DFT results

## SrTiSiO5 (#15), antisite Ti on the Si sublattice (Ti_Si)
HSE06 hybrid DFT results
(2+/3+) level relative to the valence band maximum: 0.73 eV
(2+/3+) level's depth below the conduction band minimum: 3.79 eV

## Ag4O3 (#141)
DFT (PBEsol) results
formation energy per atom: -0.07 eV/atom